Calculated properties

Compound, Space group, Case, Method, Electronic heat capacity coefficient γ [mJ/(mol K²)]
Ca₂Ni₂Zn, Immm, -, PBEsol+DMFT, 7.430
orthorhombic NiGe, Pnma, -, PBEsol+DMFT, 1.430
PdNi₆, C2/m, -, PBEsol+DMFT, 179.76
ordered YPd₂Sn₀.₅Si₁.₅, Amm2, with the lattice vectors of Y₂Mn₄SnSi₃, PBEsol+DMFT, 6.435
Ta₃Mn₂Fe, P4/mmm, -, PBEsol+DMFT, 13.368
ZrNi8, I4/mmm, -, PBEsol+DMFT, 67.464
RhCo2Ni2Al5, P4/mmm, -, PBEsol+DMFT, 13.88
Ti₄AlN₄, I4/m, -, PBEsol+DMFT, 10.314
TiTaAl2, P2/m, -, PBEsol+DMFT, 9.948
Zr₃RhSi₃Ge₂, P6̄2m, -, PBEsol+DMFT, 8.982
VMoP₂, Pmm2, "m/n superlattice, m = 1, n = 1", PBEsol+DMFT, 6.236
hexagonal GdPdAl, -, -, PBEsol+DMFT, 5.133
B2 TiAl, Pm-3m, -, PBEsol+DMFT, 7.362
NiRhAl2, Fm-3m, -, PBEsol+DMFT, 6.120
TaNbCo4, P-3m1, P-3m1 order with 38% unlike pairs, PBEsol+DMFT, 39.198
Fe₇Ni₃, C2/m, -, PBEsol+DMFT, 192.5
Y₂FeCo₃(101̄0) slab, P6₃/mmc, slab thickness = 8.8 Å, PBEsol+DMFT, 73.32
Co₂PdSe₄, P1̄, "ordered, space group P1̄", PBEsol+DMFT, 12.866
Zr₂Co₃Al(101̄0) slab, P6₃/mmc, slab thickness = 4.4 Å, PBEsol+DMFT, 32.496
FeAl₂Cd₄, C2/m, -, PBEsol+DMFT, 20.517
Sr₂RuS₄, I4/mmm, -, PBEsol+DMFT, 13.972
TiWNiAl₅, P2, -, PBEsol+DMFT, 13.480
TaNiP(010) slab, Pnma, slab thickness = 5.3 Å, PBEsol+DMFT, 7.476
Ni₃Ag, Pmm2, -, PBEsol+DMFT, 89.00